Calculated properties

Compound, Space group, Case, Theory, Result
Ba4Zr3TiO12, P4/mmm, "(101) surface plane, half a plane of BaO termination above TiO2, from the bulk band edges", r2SCAN, conduction band minimum below the vacuum level 3.27 eV
NiIrGe2, P21/c, "(100) surface plane, NSP calculation", r2SCAN+rVV10, γ_surf 1.83 J m-2